First-principles data

When Ti2AlC on a Ge (111) substrate is calculated with r²SCAN with HSE06 band edges (remark: this method failed its lab check), the n-type SBH is 0.34 eV and the p-type SBH is 0.31 eV.